Computed values

formula; space group; case; theory; remark; result
ordered Sc0.5Al0.5N; R3m; +1.6% uniaxial strain along [1-100]; GGA-PBEsol; doubtful; CBM effective mass 1.55 m_e
In2Sn17; P1; -; r²SCAN+rVV10; -; "ρ_calc 5.44 g cm⁻³; energy above the convex hull of competing phases 77 meV per atom; atomization energy per atom 3.30 eV atom⁻¹"
cubic Ba2BiSbO6; -; -; HSE; -; net magnetization 0.00 μB/atom
BiAlTe3; P63mc; -; r²SCAN+D4; -; "ρ_calc 5.93 g cm⁻³; energy above the convex hull of competing phases 57 meV per atom"